YRh<sub>4</sub>ZnGa<sub>2</sub> [#123] by r2SCAN meta-GGA -> mean interband ε2 from 800 to 2500 nm 23
TaCuGa [#139] by r2SCAN meta-GGA -> mean interband ε2 from 800 to 2500 nm 28